Computed values

compound & symmetry & theory & result \\
\hline
InGaSb$_{2}$P$_{4}$ & Amm2, no. 38 & PET-OMat-S (machine-learned potential) & cell volume V 355.4 Å³; number of atoms in the cell 16 \\
Nb$_{2}$FeB$_{2}$ & Immm, no. 71 & r2SCAN meta-GGA & unit cell volume (Z = 2) 113.3 Å³; volume per atom 11.33 Å³ \\
HfZr$_{3}$P$_{4}$ & P3m1, no. 156 & DFT (PBEsol) & unit cell volume 143.7 Å³; number of formula units Z 1 \\
TaTi$_{3}$C$_{2}$Ge$_{2}$ & Pmm2, no. 25 & r2SCAN meta-GGA & unit-cell volume (8 atoms) 114.3 Å³ \\
NaAlSeS & I2$_{1}$2$_{1}$2$_{1}$, no. 24 & r2SCAN meta-GGA & cell volume V (16 atoms) 386.1 Å³ \\
BaLaCuSe$_{3}$ & Cmcm, no. 63 & HSE06 hybrid DFT & unit cell volume 675.8 Å³; number of formula units Z 4; volume per atom 28.16 Å³ \\
NbZr$_{2}$N$_{3}$ & P$\bar{3}$m1, no. 164 & DFT (PBEsol) & volume of the conventional unit cell 67.98 Å³; number of atoms in the cell 6 \\
SrCu2O2 & I41/amd & HSEsol & unit cell volume 284.4 Å³; number of atoms in the cell 20 \\
Si2Ge3 & R3m & GFN1-xTB (tight binding) & unit cell volume (hexagonal axes, 30 atoms) 701.5 Å³ \\
high-temperature tetragonal niobium oxide phosphate & - & DFT (PBE) & cell volume 176.1 Å³; number of formula units Z 2 \\
Tm$_{3}$Sb & P4$_{2}$/n, no. 86 & r2SCAN meta-GGA & cell volume V 899.8 Å³; number of atoms in the cell 32; volume per atom 28.12 Å³ \\
PaCo$_{4}$In & F$\bar{4}$3m, no. 216 & r2SCAN meta-GGA & conventional cell volume 351.8 Å³; number of formula units Z 4; volume per atom 14.66 Å³ \\
SbGaN$_{2}$ & P3m1, no. 156 & MACE-MPA-0 (machine-learned potential) & unit cell volume 69.05 Å³; number of atoms in the cell 4; volume per atom 17.26 Å³ \\
copper dialuminide & P$\bar{3}$m1, no. 164 & DFT (PBE) & unit cell volume (Z = 1) 44.33 Å³ \\
MnCo2Ni4 & Cm & r2SCAN meta-GGA & cell volume (Z = 2) 154.7 Å³; volume per atom 11.05 Å³ \\
rock-salt RbBr & Fm-3m & r2SCAN meta-GGA & unit-cell volume (8 atoms) 332.2 Å³ \\